Calculated properties

rhombohedral PaLiCSe [R-3m, No. 166]
functional: r²SCAN
m_e* (∥ ab): 1.6 m0
electron m* (∥ c): 0.93 m0

amorphous Zn46Al27Hf15In12 oxide
functional: r²SCAN with HSE06's shift
remark: a learned potential made the glass
n(633 nm): 1.911

monoclinic Y3LiSi2O8F2 [C2/c, No. 15], p-type transport
functional: HSE06 + spin-orbit coupling
remark: The holes are so heavy that they may hop rather than move in bands, which the calculation assumes
absolute Seebeck coefficient S(T = 300 K) at doping level N = 1e+18 cm⁻³: 718 μV K⁻¹
absolute Seebeck coefficient S(T = 300 K) at doping level N = 1e+19 cm⁻³: 519 μV K⁻¹
absolute Seebeck coefficient S(T = 300 K) at doping level N = 1e+20 cm⁻³: 322 μV K⁻¹

AuSc4Se3 [P2/c]
functional: r²SCAN
resistivity × MFP, worst axis: 40.5 ×10⁻¹⁶ Ω m²

orthorhombic PtLu2(001) surface [Pnma, No. 62]
functional: r²SCAN
work function Φ: 3.0 eV

gray Se(10-10) surface, Se termination above Se and Se
functional: r²SCAN+rVV10
mean tensile surface stress (τ_11 + τ_22)/2: 0.3 N/m

trigonal Mn2NaK3Cl9 [P-3m1, No. 164]
functional: HSE
max. abs. magnetic moment per Mn atom (within atomic spheres): 4.16 Bohr magnetons

monoclinic W3TaSSe7 [Cm, No. 8]
functional: GFN1-xTB (tight binding)
density of states within about 0.4 eV of the Fermi energy: 0.429 states/eV per atom

cubic Zn8Pd24CoY6Ba6 [Pm-3m, No. 221]
functional: r²SCAN
bulk elastic modulus: 80 GPa

W5Ag3 [Cmm2]
functional: RPA@r²SCAN
E_f: 0.4 eV atom⁻¹

orthorhombic Sn6Au2Mn(001) surface [Immm, No. 71], 14.3 Å thick film
functional: PBEsol+DMFT
maximum long-time d-shell magnetic moment in the paramagnetic phase: 2.539 Bohr magnetons
maximum short-time (τ = 0) d-shell moment: 2.910 Bohr magnetons

orthorhombic SbTeO3Cl [Pnma, No. 62]
functional: r²SCAN+rVV10
remark: has imaginary modes
wavenumber of the most imaginary phonon mode: -50 1/cm
highest phonon frequency ω_max: 809 1/cm
highest zone-center longitudinal optical phonon frequency: 809 1/cm